Benchmark for BePo (F-43m)

Density
- calculated, HSE06+D3: 7.67 g/cm³
- experiment: 7.3 g/cm³ (sphalerite)